Calculated properties

crystal  symmetry  method  result
Ag1 Al1 S3 Se1 Zn2  Cm, #8  GGA-PBEsol  unit cell volume 331.2 Å³; number of atoms in the cell 16
SO2  Aea2  HSE06+D3  unit cell volume (Z = 4) 227.9 Å³